Computed values

r²SCAN+U gives tetragonal NpPu$_{4}$O$_{10}$ in I4/m an enthalpy of formation of -3.62 eV per atom.

DFT (r2SCAN) gives the dysprosium ruthenium boride DyRu3B2 in P6/mmm, #191 a Fermi-level DOS projected onto Dy 5d orbitals (per eV per Dy atom) of 0.15, a Fermi-level DOS projected onto Ru 4d orbitals (per eV per Ru atom) of 1.01 and a Fermi-level DOS projected onto B 2p orbitals (per eV per B atom) of 0.13.